Computed values

When rhombohedral ScAuS2 (No. 166) is calculated with DFT (PBEsol), the conventional cell volume (hexagonal axes, Z = 3) is 220.9 Å³.
When Li2PdGa (F-43m) is calculated with DFT (PBEsol), the volume of the unit cell is 217.4 Å³ and the number of formula units Z is 4.
We ran DFT-LDA on tetragonal Be3ZnO4 (No. 121) and found that its unit cell volume (Z = 2) is 123.8 Å³ and its volume per atom is 7.738 Å³.
When rhombohedral InBSb2 (No. 160) is calculated with DFT (PBEsol), the unit-cell volume (hexagonal axes, 12 atoms) is 306.8 Å³.
When monoclinic Na2CdGeSe2S2 (No. 5) is calculated with vdW-DF3-opt1, the volume of the unit cell is 356.3 Å³, the number of atoms in the cell is 16 and the volume per atom is 22.27 Å³.
When orthorhombic MgBe2O3 (No. 36) is calculated with r2SCAN meta-GGA, the unit cell volume is 195.8 Å³ and the number of atoms in the cell is 24.
When trigonal Pb4Zr9N6 (No. 164) is calculated with r2SCAN meta-GGA, the unit cell volume (Z = 1) is 321.1 Å³.
We ran BLYP on Ga3PAs2 (Imm2) and found that its unit-cell volume is 288.1 Å³ and its number of atoms in the cell is 12.
When cubic CaZnRh4O8 (No. 216) is calculated with MACE-MPA-0 (machine-learned potential), the unit cell volume is 687.6 Å³ and the number of atoms in the cell is 56.
We ran DFT-LDA on 10H-carborundum (No. 156) and found that its cell volume V is 202.8 Å³, its number of atoms in the cell is 20 and its volume per atom is 10.14 Å³.
When trigonal YIn2N3 (No. 164) is calculated with DFT (PBE), the unit cell volume is 81.60 Å³ and the number of atoms in the cell is 6.
When trigonal AgLiCu2Te2 (No. 164) is calculated with PET-OMAD-S (machine-learned potential), the volume of the conventional unit cell is 112.5 Å³ and the number of atoms in the cell is 6.